Simulation summary

r²SCAN+rVV10 gives SnSe2 [Fd-3m] a ΔE_hull of 6 meV atom⁻¹, an E_coh per atom of 3.39 eV per atom, a D_calc of 5.77 g/cc and a DFT+SOC formation energy of -0.433 eV per atom. When SnSe2 (P-3m1) is measured, the cohesive energy is 3.03 eV per atom (heats of formation) and the formation enthalpy is -125 kJ/mol (298 K). When SnSe2 (trigonal, P-3m1) is measured, the density is 6.01 g/cm³.
r²SCAN+rVV10 predicts that Ag2MnSiSe4 [#31] has a cv at 298 K of 0.304 J/(g K).